Computed values

Task: estimate the DFT (PBEsol) result for DyRu4B4 (I4_1/acd).
Answer: SC gap with 4f magnetism ignored 1.0 meV, spread in the superconducting gap Δ (no 4f moments) 32 %, London magnetic penetration depth with 4f moments neglected 110 nm, superconducting coherence length without 4f magnetic moments 19 nm, Sommerfeld constant γ including the electron-phonon factor (1 + λ) 32 mJ/(K² mol of formula units) and total density of states at E_F (spin up + spin down) 0.87 per eV per atom